Simulation summary

PBEsol predicts that vanadium incorporated on the Mo sublattice in MoCoGa (space group #216) (1/8 substitution) (remark: doubtful) has an energy of substitution of -0.2 eV. OFR2 gives Ga incorporated on the Al sublattice (6-fold site) in Ca3Mg2Al7 (space group #12) (1/21 substitution) (remark: doubtful: it includes the strain energy of another functional's geometry) an energy of substitution of -0.1 eV.